At the PET-OMat-S (machine-learned potential) level, Ba2HfFeO6 [Fm-3m] shows a Hill-averaged shear modulus GH of 53.76 GPa, a Young's modulus E in the Hill approximation of 139.5 GPa, a single-crystal elastic constant C11 of 152.5 GPa, a single-crystal elastic constant C12 of 95.80 GPa, a single-crystal elastic constant C44 of 82.42 GPa and a Poisson's ratio (Voigt–Reuss–Hill average) of 0.297.